Crystal, Symmetry, Case, Method, Remark, Result
CdBeSi2P4, I-4, "Dy-for-Cd substitution, in the growth regime where the defect forms most readily", r2SCAN with HSE06 band edges, -, E_form at the VBM (q = +1) 1.08 eV; E_form at the VBM (q = 0) 2.89 eV; E_form at the VBM (q = -1) 5.17 eV; E_form at the VBM (q = -2) 7.59 eV
AgIrS2O8, C2/m, "Ir-on-Ag antisite defect, in the growth regime where the defect forms most readily", r2SCAN with HSE06 band edges, further charges may be stable, E_form at the VBM (q = +2) 2.28 eV; E_form at the VBM (q = +1) 2.55 eV; E_form at the VBM (q = 0) 4.25 eV
Ga8As7P, F-43m, "As-on-P antisite defect, in the growth regime where the defect forms most readily", r2SCAN with HSE06 band edges, -, E_form at the VBM (q = 0) -0.09 eV
Pt3Mg2O8, C2/m, "H at an interstitial site, μi fixed by the host's decomposition phases", r2SCAN with HSE06 band edges, -, E_form at the VBM (q = +1) -0.43 eV; E_form at the VBM (q = 0) 1.58 eV; E_form at the VBM (q = -1) 4.01 eV